According to DFT (PBEsol), Mg2AgGaTe4 [#121] (remark: doubtful) has an average high-frequency dielectric constant of 8.011 and a long-wavelength refractive index n∞ averaged over polarisation directions of 2.830.
According to r2SCAN meta-GGA, LaFeCoC2 [#119] has a ρλ product along the least favorable axis of 17.2 ×10⁻¹⁶ Ω m².
According to PET-MAD-S 1.6 (machine-learned potential), ordered Sn0.125Ge0.125Si0.75 [#156] has a volume of 22 Å^3/atom.
At the r2SCAN meta-GGA level, YRuCu [#63] shows a zz component of the Cu electric-field-gradient tensor in its principal axis system of -5.80 ×10²¹ V/m², an EFG asymmetry parameter η at the Cu site of 0.88, an absolute value of the nuclear quadrupole coupling constant of copper of 30.9 MHz and a maximum copper nuclear quadrupole resonance (NQR) frequency of 17.3 MHz.
At the r2SCAN meta-GGA level, Y6SnGe2S3 [C2/m] shows an average interband ε₂ between 800 and 2500 nm of 15.
According to r2SCAN + SOC, holes in La2Ti2O5Se2 [#12] (remark: The undoped crystal's own electrons and holes change the coefficient by 10 μV/K or more up to 10¹⁸ per cm³ at 900 K, and the second set's often at heavier doping and lower temperature too. Those values hang on the gap, and on giving electrons and holes the same relaxation time. r2SCAN usually makes a gap too narrow. HSE06 gives these bands a gap of 1.50 eV) has a Seebeck coefficient at 600 K and a carrier concentration of 1e+18 cm⁻³ of 545 μV K⁻¹, a Seebeck coefficient at 600 K and a carrier concentration of 1e+19 cm⁻³ of 348 μV K⁻¹, a Seebeck coefficient at 600 K and a carrier concentration of 1e+20 cm⁻³ of 157 μV K⁻¹ and a Seebeck coefficient at 600 K and a carrier concentration of 1e+21 cm⁻³ of 64 μV K⁻¹.
According to r2SCAN with HSE06 band edges, Bi vacancy in half-Heusler YPdBi [F-43m] has a (1+/0) thermodynamic transition level above the valence band edge of 0.08 eV and a (1+/0) thermodynamic transition level below the conduction band edge of 0.22 eV.
At the r2SCAN meta-GGA level, Sc6FeSb2 [#189] shows an average QTAIM atomic volume of Sc of 14.0 Å³, an average QTAIM atomic volume of Fe of 37.1 Å³ and an average QTAIM atomic volume of Sb of 39.3 Å³.